Calculated properties

Q: What does r2SCAN, harmonic give for monoclinic AlCa2SbO6 in #14 (element: Sb)?
A: The high-to-low edge ratio of the lowest-lying vibrational band gap at the r2SCAN level (1 if no gap opens) is 1.07, the zero-point energy (r2SCAN) is 70.2 meV per atom, the S_vib(298 K, r2SCAN) is 170 J/(mol K), the r2SCAN Sb-projected mean phonon frequency ⟨ω⟩ is 256 cm⁻¹, the Sb-sublattice mean force constant at the r2SCAN level is 641 N/m and the single-axis r.m.s. atomic displacement √⟨u²⟩ of Sb at T = 0 K (r2SCAN meta-GGA) is 0.0271 angstrom.